At the r²SCAN+rVV10 level, Sc2OCl3 (space group C2/m) shows a b-axis hole effective mass of 7.3 m0, an effective hole mass parallel to a of 15 m0 and an effective mass of holes along c* of 46 m0.

According to MGGAC, ordered In0.5Al0.25Ga0.25P0.5Sb0.5 (space group Cm) has a directional harmonic mean hole mass ⟨1/m$_{h}$*⟩⁻¹ of 0.248 m0.

At the r2SCAN level, a small electron polaron in Nb$_{2}$Ba$_{2}$O$_{7}$ (space group Cmc2$_{1}$) shows a self-trapping energy of 0.32 eV, a level position below the CBM of 1.00 eV and a distortion energy E$_{dist}$ of 0.68 eV.

According to r2SCAN, CuAu$_{2}$Si (space group Imm2) has a stiffness coefficient c$_{11}$ of 103 GPa, a stiffness coefficient c$_{12}$ of 113 GPa, a stiffness coefficient c$_{13}$ of 94.8 GPa, a stiffness coefficient c$_{22}$ of 255 GPa, a stiffness coefficient c$_{23}$ of 113 GPa and a stiffness coefficient c$_{33}$ of 190 GPa.

At the r2SCAN level, the Sr 3d photoelectron line of In$_{7}$SrK$_{2}$ (space group Cmcm) (reference: strontium, in space group 225) shows a binding energy E$_{B}$ (E$_{F}$ = 0) of 133.73 eV, a shift in binding energy of -0.47 eV, an initial-state component of the XPS chemical shift of -0.53 eV and a final-state contribution to the core-level shift of 0.06 eV.

At the r²SCAN+U+rVV10 level, CrCo$_{3}$O$_{8}$ (space group C2/m) shows a bulk modulus B of 80 GPa.

According to r²SCAN on a learned potential's paths, migration of the Cu interstitial in Cu$_{3}$Ni (space group Pm$\bar{3}$m) (path: the easiest that leads in all three directions) has a 3D migration barrier of 0.42 eV.

At the r²SCAN+rVV10 with HSE06 band edges level, BaTiF$_{6}$(10$\bar{1}$0) (R$\bar{3}$m) deposited on ZnP$_{2}$(001) (P4$_{3}$2$_{1}$2) shows a valence-band offset (BaTiF$_{6}$ minus ZnP$_{2}$) of -5.55 eV and a conduction-band offset (BaTiF$_{6}$ minus ZnP$_{2}$) of -1.04 eV.

According to HSE06+SOC, holes in InGeTe3 (space group P-31m) has a Seebeck coefficient at 900 K and a carrier concentration of 1e+18 cm⁻³ of 316 μV/K, a Seebeck coefficient at 900 K and a carrier concentration of 1e+19 cm⁻³ of 433 μV/K, a Seebeck coefficient at 900 K and a carrier concentration of 1e+20 cm⁻³ of 264 μV/K and a Seebeck coefficient at 900 K and a carrier concentration of 1e+21 cm⁻³ of 127 μV/K.

At the r²SCAN+rVV10 level, C$_{24}$H$_{24}$O$_{2}$S$_{6}$ (space group P$\bar{1}$) shows a shear modulus G of 4.7 GPa, a Young modulus of 12.4 GPa, a Poisson's ratio (μ) of 0.33, a density of 1.52 g/cm3, a bulk modulus of 10.8 GPa and a universal elastic anisotropy index of 4.8.

According to r2SCAN, La2Zn15In2 (space group R-3m) has an unscreened intraband plasma energy of 4.12 eV, a minimum unscreened ħω_p over polarizations of 3.86 eV, an energy of the lowest plasmon mode of 12.34 eV, a −Re(ε)/Im(ε) at a wavelength of 633 nm of 0.15, a solar absorptance of an opaque sample of 32 % and a visible transmittance T$_{vis}$ at a film thickness of 10 nm of 10 %.

At the r2SCAN level, SrRuIrSe6 (space group P312) shows a min. optical phonon freq. at Γ (imag. as negative) of -46.15 cm-1.